Simulation summary

1. BaTi₄O₉ (Pmmn, no. 59), Hᵢ defect: r2SCAN with HSE06 band edges photoluminescence linewidth at 300 K for recombination of a valence-band hole with the defect in charge state 0 0.64 eV
2. 1T-HfS₂ (P3̄m1, no. 164), Nb_Hf defect: HSE photoluminescence linewidth at 300 K for recombination of a valence-band hole with the defect in charge state 0 0.33 eV
3. MgHf₂O₅ (Cmcm, no. 63), Mg_Hf defect: r2SCAN with HSE06 band edges (remark: further charges may be stable) PL FWHM (300 K, electron capture, initial charge -1) 0.74 eV
4. Zn₂MoO₄(TeO₃) (P2₁, no. 4), N_O defect, site 2a at 0.5 0.11 0.73: r2SCAN with HSE06 band edges PL FWHM (300 K, electron capture, initial charge 0) 0.66 eV
5. Mg₂ZnSe₂S (Cmc2₁, no. 36), N_Se defect: r2SCAN with HSE06 band edges (remark: further charges may be stable) PL FWHM (300 K, electron capture, initial charge 0) 0.42 eV
6. AsSe₂ (C2, no. 5), Sb_Se defect, site 4c at 0.03 0.28 0.93: r2SCAN+rVV10 with HSE06 band edges PL FWHM (300 K, electron capture, initial charge 0) 0.33 eV
7. 1T-SnSe2 (P-3m1), interstitial Sn: r2SCAN+rVV10 with HSE06 band edges (remark: further charges may be stable) PL FWHM (300 K, electron capture, initial charge +4) 0.16 eV
8. Ca₄GeN₄ (P2₁/c, no. 14), Li_Ca defect, site 4e at 0.42 0.24 0.46: r2SCAN with HSE06 band edges PL FWHM (300 K, electron capture, initial charge 0) 0.47 eV